DFT results

Within r²SCAN+rVV10, Ge2Sb2Te5(0001) on top of t-HfO2(101) is found to have a separation work of 0.332 J/m², a shortest nearest-neighbour distance across the interface of 3.23 angstrom and an interface dipole potential step ΔV of -0.138 eV.

Within r²SCAN+rVV10, an Au(001)/ReB2(11−20) stack is found to have an ideal work of separation (W_sep) of 3.23 J/m², a Wad (capped at 2γ_metal) of 2.79 J/m², a θc of 0 deg and a separation between the metal and substrate slabs of 1.99 angstrom.

Within r²SCAN+rVV10, P-3m1 Sb2Te(0001) on Ibam SiSe2(100) (remark: this method failed a lab check: work of separation) is found to have a separation work of 0.153 J/m².

Within r²SCAN+rVV10, SnF4(001) on top of CsCl(100) is found to have a separation work of 0.275 J/m², a shortest nearest-neighbour distance across the interface of 2.98 angstrom and an interface dipole potential step ΔV of 0.101 eV.

Within r²SCAN+rVV10, R-3m NiCl2(0001) on Cmcm BaZnOS(110) is found to have a separation work of 0.34 J/m², a shortest nearest-neighbour distance across the interface of 2.49 angstrom and an interface dipole potential step ΔV of 0.10 eV.

CsF(100) on top of InSb(100) was studied in r²SCAN+rVV10, where its separation work equals 0.33 J/m², its shortest nearest-neighbour distance across the interface equals 2.14 angstrom and its interface dipole potential step ΔV equals -1.47 eV.

Pd(100) on top of PrN(100) was studied in r²SCAN+rVV10 (remark: this method failed a lab check: work of separation), where its separation work equals 2.28 J/m².

Within r²SCAN+rVV10, Co2B(110) on top of InN(0001)A (remark: this method failed a lab check: work of separation) is found to have a separation work of 3.20 J/m².

Within r²SCAN+rVV10, Cmce Ga(001) on Fm-3m Al(111) is found to have a separation work of 1.46 J/m², a shortest nearest-neighbour distance across the interface of 2.57 angstrom and a ΔΦ (Ga relative to Al) of 0.110 eV.

Within r²SCAN+rVV10, Fm-3m SrO(100) on P4/mmm Ca3BN3(110) is found to have a separation work of 0.941 J/m², a shortest nearest-neighbour distance across the interface of 2.52 angstrom and an interface dipole potential step ΔV of -0.953 eV.

ScNi2(100) on top of Pd4S(100) was studied in r²SCAN+rVV10, where its separation work equals 4.41 J/m², its shortest nearest-neighbour distance across the interface equals 2.41 angstrom and its ΔΦ (ScNi2 relative to Pd4S) equals -1.55 eV.

Within r²SCAN+rVV10, Ag5SbS4(110) on top of Sb2Te3(0001) is found to have a separation work of 0.263 J/m², a shortest nearest-neighbour distance across the interface of 3.00 angstrom and an interface dipole potential step ΔV of 0.179 eV.

NaBr(100) on top of Te(10-10) was studied in r²SCAN+rVV10, where its separation work equals 0.192 J/m², its shortest nearest-neighbour distance across the interface equals 3.54 angstrom and its interface dipole potential step ΔV equals -0.0729 eV.

Within r²SCAN+rVV10, P63/mmc Ta3AlC2(0001) on P63/mmc Ru(0001) is found to have a separation work of 6.03 J/m², a shortest nearest-neighbour distance across the interface of 2.51 angstrom and a ΔΦ (Ta3AlC2 relative to Ru) of -0.05 eV.

Pnma LaRhO3(100) on F-43m ZnS(110) was studied in r²SCAN+rVV10, where its separation work equals 1.60 J/m², its shortest nearest-neighbour distance across the interface equals 2.04 angstrom and its interface dipole potential step ΔV equals -0.368 eV.

Within r²SCAN+rVV10, PbF2(110) on top of AlInAs2(100) [zincblende (110)] is found to have a separation work of 1.38 J/m², a shortest nearest-neighbour distance across the interface of 1.74 angstrom and an interface dipole potential step ΔV of -1.50 eV.

FeSe2(101) on top of AlAs(110) was studied in r²SCAN+rVV10, where its separation work equals 0.80 J/m², its shortest nearest-neighbour distance across the interface equals 2.44 angstrom and its interface dipole potential step ΔV equals -0.02 eV.

TlSe(110) on top of InP(110) was studied in r²SCAN+rVV10, where its separation work equals 0.590 J/m², its shortest nearest-neighbour distance across the interface equals 2.76 angstrom and its interface dipole potential step ΔV equals -0.930 eV.

Ta(100) on top of Ni2B(101) was studied in r²SCAN+rVV10, where its separation work equals 5.39 J/m², its shortest nearest-neighbour distance across the interface equals 2.25 angstrom and its ΔΦ (Ta relative to Ni2B) equals -0.95 eV.

HfN(100) on top of Sr3SnO(100) was studied in r²SCAN+rVV10, where its separation work equals 1.27 J/m², its shortest nearest-neighbour distance across the interface equals 2.74 angstrom and its ΔΦ (HfN relative to Sr3SnO) equals -1.26 eV.

Within r²SCAN+rVV10, Fm-3m HfN(100) on Pm-3m HoMg(110) is found to have a separation work of 2.37 J/m², a shortest nearest-neighbour distance across the interface of 2.38 angstrom and a ΔΦ (HfN relative to HoMg) of -1.58 eV.

Ge(110) on top of TlBr(110) was studied in r²SCAN+rVV10, where its separation work equals 0.57 J/m² and its shortest nearest-neighbour distance across the interface equals 2.59 angstrom.

Within r²SCAN+rVV10, Th(100) on top of Cu(100) is found to have a separation work of 2.93 J/m², a shortest nearest-neighbour distance across the interface of 3.00 angstrom and a ΔΦ (Th relative to Cu) of -1.13 eV.

Within r²SCAN+rVV10, BaS(100) on top of NaMgAs(001) is found to have a separation work of 0.812 J/m², a shortest nearest-neighbour distance across the interface of 2.69 angstrom and an interface dipole potential step ΔV of 0.294 eV.